DFT-r2SCAN gives Te61Ge21Ga18 glass (remark: a learned potential made the glass) a static dielectric constant of 18.8.

DFT-r2SCAN gives ZnCu6Mn in C2/m, No. 12 a N(E_F) of 0.28 per eV per atom.

DFT-r2SCAN predicts that AlSr2 in C2/m, No. 12 (remark: metallic, and in good metals electrons carry most of the heat) has a ratio of bulk to shear moduli (K/G) of 1.64, a speed of sound (longitudinal) of 3.61 km/s, a transverse speed of sound of 2.10 km/s, an average elastic wave velocity v_m of 2.33 km/s, a T_D of 199 K and a minimal lattice thermal conductivity (k_min) of 0.36 W m-1 K-1.

DFT-HSE06 predicts that MgCd5S4Te2 in P3m1, No. 156 has a volume per atom of 28.1 A^3/atom.

DFT-r2SCAN predicts that LaP2 in Cc has a La 5d orbital occupancy per atom of 2.0, a centroid of the occupied La 5d PDOS (E_VBM = 0) of -2.98 eV, a La 4f orbital occupancy per atom of 0.2, a centroid of the occupied La 4f PDOS (E_VBM = 0) of -1.47 eV, a P 3p orbital occupancy per atom of 3.6 and a centroid of the occupied P 3p PDOS (E_VBM = 0) of -2.81 eV.

DFT-r2SCAN predicts that the (201) surface of ErNi4P2 in P42/mnm (no spin) has a specific surface energy of 1.78 J m⁻².

r2SCAN+rVV10 predicts that Sn2Ba6NS in Fm-3m, No. 225 has an ε_2^inter(3 eV) of 8.9 and an ε_2^inter(5 eV) of 3.3.

DFT-r2SCAN predicts that ordered AlP0.5As0.25Sb0.25 in P3m1, No. 156 (using the Ga4P2AsSb cell parameters) has a ⟨d_NN⟩ of 2.418 Å and an avg. NN distance at the Al site (4 neighbors) of 2.463 Å.